Computed values

Compound, Symmetry, Functional, Result
V2FeNiIr2Al2, P-4m2, r²SCAN, ⟨V_Bader⟩(V) 9.2 Å3; ⟨V_Bader⟩(Fe) 12.9 Å3; ⟨V_Bader⟩(Ni) 13.5 Å3; ⟨V_Bader⟩(Ir) 24.5 Å3; ⟨V_Bader⟩(Al) 5.2 Å3
TlGeVTe3, P21/m, r2SCAN+rVV10, ⟨V_Bader⟩(Tl) 31.0 Å3; ⟨V_Bader⟩(Ge) 19.6 Å3; ⟨V_Bader⟩(V) 12.3 Å3; ⟨V_Bader⟩(Te) 37.2 Å3
LaMg2Ga4, Immm, r²SCAN, ⟨V_Bader⟩(La) 23.3 Å3; ⟨V_Bader⟩(Mg) 8.0 Å3; ⟨V_Bader⟩(Ga) 28.4 Å3
Ag4PbCl6, Cm, r2SCAN+rVV10, ⟨V_Bader⟩(Ag) 19.3 Å3; ⟨V_Bader⟩(Pb) 23.9 Å3; ⟨V_Bader⟩(Cl) 25.2 Å3